{"compound": "intermetallic WMn4Pb4", "space_group": "C2/m", "method": "r2SCAN, with faces that a learned potential relaxed and DFT didn't", "formation energy of a 5 nm particle, from slabs that a learned potential relaxed and DFT didn't [eV per atom]": 0.374}
{"compound": "scandium carbide ScC8", "space_group": "P6/mmm", "method": "r2SCAN, with faces that a learned potential relaxed and DFT didn't", "formation energy of a 5 nm particle, from slabs that a learned potential relaxed and DFT didn't [eV per atom]": 0.118}
{"compound": "low-temperature orthorhombic La2NiO4", "method": "r2SCAN+U, with faces that a learned potential relaxed and DFT didn't", "formation energy of a 5 nm particle, from slabs that a learned potential relaxed and DFT didn't [eV per atom]": -2.896}